{"formula": "Rb2Ti6O13", "sg": "C2/m", "xc": "r²SCAN", "G [GPa]": 61, "Young's modulus [GPa]": 158}
{"formula": "Cs4TlInSb4", "sg": "Pnma, No. 62", "xc": "r2SCAN+rVV10", "G [GPa]": 7, "Young's modulus [GPa]": 19}